ordered In₀.₆Al₀.₄P₀.₈As₀.₂ (space group Imm2, orthorhombic) was studied in PBEsol, where its hole mass (harmonic mean over directions) equals 0.207 m_e, its shear modulus (Hill average) equals 35.60 GPa, its Young's modulus (Hill average) equals 91.67 GPa, its Poisson's ratio (Hill average) equals 0.287 and its Vickers hardness (empirical estimate) equals 5.376 GPa.
Within GLLB-SC, HfSe₆Zr₂ (space group P3̄1c, trigonal) (+2% biaxial strain in the (0001) plane, other dimensions held) is found to have a hole mass (harmonic mean over directions) of 0.651 m_e.
Within r²SCAN+D3(BJ), C₈H₁₂O₄ (space group P1̄, triclinic) (at 6 GPa) is found to have a hole mass (harmonic mean over directions) of 1.958 m_e.
F₃P (space group Ama2, orthorhombic) was studied in LDA (remark: doubtful), where its hole mass (harmonic mean over directions) equals 6.261 m_e.
CuGaOS (space group P2₁/c, monoclinic) was studied in HLE16 (remark: doubtful), where its hole mass (harmonic mean over directions) equals 2.270 m_e.
Ge₃Si₁₁ (space group R3m, rhombohedral) was studied in optPBE-vdW, where its hole mass (harmonic mean over directions) equals 0.199 m_e.
Within optPBE-vdW, ordered CrAl₀.₅Ga₀.₅S₃ (space group Cm, monoclinic) (remark: doubtful) is found to have a hole mass (harmonic mean over directions) of 2.996 m_e.
Cs₃MnO₄ (space group I4̄2m, tetragonal) (on the lattice of Cs3ReO4) was studied in PBEsol+U (remark: doubtful), where its hole mass (harmonic mean over directions) equals 4.667 m_e.